Calculations on HfCrN (P4/nmm) with PET-OMAD-S (machine-learned potential) yield a unit-cell volume (Z = 2) of 69.71 Å³.

With r2SCAN, we obtain for HfNiPb (Pnma) a unit-cell volume (12 atoms) of 225.0 Å³ and a volume per atom of 18.75 Å³.

Calculations on β-Li3N with r2SCAN+rVV10 yield a unit-cell volume of 66.96 Å³, a number of formula units Z of 2 and a volume per atom of 8.370 Å³.

With r2SCAN, we obtain for AgS2O6F2 (P21/c) a unit-cell volume of 658.7 Å³ and a number of formula units Z of 4.

Calculations on Pb4SnTe5 (R-3m) with r2SCAN yield a unit-cell volume (hexagonal axes, Z = 3) of 1031 Å³.

With N12, we obtain for ordered Hf2Pt2Al0.5In0.5Sb (I-4) a unit-cell volume (24 atoms) of 487.2 Å³ and a volume per atom of 20.30 Å³.

Calculations on CS2 (P42/mnm) with PET-OMAD-S+D3(BJ) (machine-learned potential) (remark: doubtful: it relaxed to a cell whose proportions differ from the given one's by over 8%) yield a unit-cell volume (6 atoms) of 143.7 Å³.

With PET-OMAD-S (machine-learned potential), we obtain for K4Li4SeS3 (I4mm) a unit-cell volume of 520.6 Å³, a number of formula units Z of 2 and a volume per atom of 21.69 Å³.

With r2SCAN+rVV10, we obtain for InAlHfS5 (P-3m1) a unit-cell volume (Z = 2) of 356.5 Å³ and a volume per atom of 22.28 Å³.

With PBEsol, we obtain for ordered CuGa0.5Al0.5O2 (Pnnm) a unit-cell volume of 167.0 Å³, a number of atoms in the cell of 16 and a volume per atom of 10.44 Å³.

Calculations on CuNi2InSb (P3m1) with MS-PBEl yield a unit-cell volume (5 atoms) of 78.68 Å³.

With r2SCAN, we obtain for KLi2F3 (Immm) a unit-cell volume (Z = 2) of 135.8 Å³.

With r2SCAN, we obtain for Sr3HgHf2Zr2O12 (R-3) a unit-cell volume (hexagonal axes, 120 atoms) of 1634 Å³ and a volume per atom of 13.62 Å³.

Calculations on Mg4SSe3 (Amm2) with PET-OMat-S (machine-learned potential) yield a unit-cell volume of 415.2 Å³ and a number of formula units Z of 2.

With PBEsol, we obtain for RbKAu2S2 (Amm2) a unit-cell volume of 338.5 Å³, a number of formula units Z of 2 and a volume per atom of 28.21 Å³.

Calculations on In2BPBi2 (I-4m2) with r2SCAN yield a unit-cell volume (12 atoms) of 335.8 Å³.

Calculations on Ti2Se (P63/mmc) with PET-MAD-S 1.6 (machine-learned potential) yield a unit-cell volume (6 atoms) of 104.6 Å³.

With r2SCAN+rVV10, we obtain for La4Pt2Bi (I-42d) a unit-cell volume of 836.9 Å³ and a number of formula units Z of 4.

With PBEsol, we obtain for LaTaN2O (Fmmm) a unit-cell volume (Z = 8) of 516.8 Å³ and a volume per atom of 12.92 Å³.

Calculations on Mg3Rh2Sb4 (P-3m1) with r2SCAN+rVV10 yield a unit-cell volume (54 atoms) of 1180 Å³ and a volume per atom of 21.85 Å³.

Calculations on TaVO4 (I41md) with HSE06 yield a unit-cell volume (Z = 4) of 265.0 Å³.

Calculations on ordered PbZr0.5Ti0.5O3 (Amm2) with MACE-MPA-0+D3(BJ) (machine-learned potential) yield a unit-cell volume (20 atoms) of 277.4 Å³.

Calculations on cubic antiperovskite Mn3AgN with r2SCAN (remark: not the ground state) yield a unit-cell volume (5 atoms) of 65.35 Å³ and a volume per atom of 13.07 Å³.

Calculations on La3AuN3 (P4/mmm) with r2SCAN+SOC yield a unit-cell volume of 129.0 Å³ and a number of formula units Z of 1.